Calculated properties

| compound | space group | method | remark | Sc4InN5–Ga4InN5 mixing energy (Immm endmembers as reference) [meV atom⁻¹] |
|---|---|---|---|---|
| ordered Sc0.6Ga0.2In0.2N | Imm2 | DFT-r2SCAN | doubtful: the cell and its end members may not have kept one structure | 28.48 |